Computed values

compound; space group; functional; result
Cd4Se3Te; #65; SevenNet-l3i5 (machine-learned potential); "unit cell volume 399.2 Å³; number of formula units Z 2; volume per atom 24.95 Å³"
La4NiGa3; Pmm2; HSE; cell volume (8 atoms) 213.7 Å³
KOsF6; #148; r2SCAN+rVV10; "unit cell volume (hexagonal axes, 24 atoms) 334.6 Å³; volume per atom 13.94 Å³"
Mn4IrRhSi2; P-4m2; GGA-PBEsol; unit cell volume (8 atoms) 95.06 Å³